Calculations on tetragonal Cs2Hg2SnI4 [I4/mmm] with r²SCAN+rVV10 yield an interband onset of 0.61 eV, a sunlight absorbed by an opaque piece of 70 %, a daylight through a 10 nm film of 70 %, a width of hyperbolic range of 0.46 eV and a mean interband ε2 from 800 to 2500 nm of 7.9.

With r2SCAN meta-GGA, we obtain for tetragonal Sr3Ta2O2N4 [I4/mmm] an interband onset of 1.28 eV, a sunlight absorbed by an opaque piece of 76 %, a daylight through a 10 nm film of 71 %, a width of hyperbolic range of 0.05 eV and a mean interband ε2 from 800 to 2500 nm of 0.80.